Calculated properties

Formula & Space group & System & Functional & Remark & Result \\
\hline
Zn$_2$CdS$_3$ & No. 9 & S antisite on the Cd site & r²SCAN with HSE06 band edges & - & (-/2-) double acceptor level above the valence band 2.09 eV; (-/2-) double acceptor level below the conduction band 0.73 eV \\
Cu$_3$Ni & No. 12 & - & HISS & - & near-Fermi-level density of states (DOS, window half-width ≈ 0.4 eV) 0.218 states/eV per atom \\
melt-quenched amorphous Ge–Te–Se (31 at.% Ge, 6 at.% Te and 63 at.% Se) & - & - & r²SCAN+rVV10 & a learned potential made the glass; this method failed its lab check; its conductivities tend to be low & κ$_{AF}$ at 300 K 0.141 W m⁻¹ K⁻¹; thermal diffusivity (300 K) 0.113 mm²/s \\
Pd8Sb2As & C2/m & - & r²SCAN & - & shear elastic modulus 27.3 GPa; Young's modulus E 77.1 GPa; Poisson coefficient 0.41; ρ 10.7 g/cc; hydrostatic bulk modulus 145 GPa; A^U 1.9 \\
HgNaI$_3$ & No. 12 & - & r²SCAN+SOC & - & average volume per atom 41 A^3/atom \\
Al$_2$Lu$_3$ & No. 136 & - & r²SCAN & - & V$_{zz}$(Al) 1.35 ×10²¹ V/m²; (V$_{xx}$ − V$_{yy}$)/V$_{zz}$ at the Al site 0.47; magnitude of C$_Q$(Al) 4.77 MHz; highest pure quadrupole resonance frequency of aluminum 1.38 MHz \\
PtPd$_3$La$_2$Ge$_4$ & No. 115 & - & r²SCAN & - & V$_{zz}$(La) 1.91 ×10²¹ V/m²; (V$_{xx}$ − V$_{yy}$)/V$_{zz}$ at the La site 0.76; magnitude of C$_Q$(La) 9.51 MHz; highest pure quadrupole resonance frequency of lanthanum 1.91 MHz \\
monoclinic (NH₄)₂SrFe(CN)₆·2H₂O & C2/c, No. 15 & - & r²SCAN+rVV10 & - & elastic modulus c$_{11}$ 50.1 GPa; elastic modulus c$_{12}$ 29.3 GPa; elastic modulus c$_{13}$ 30.1 GPa; elastic modulus c$_{22}$ 53.4 GPa; elastic modulus c$_{23}$ 33.1 GPa; elastic modulus c$_{33}$ 47.2 GPa \\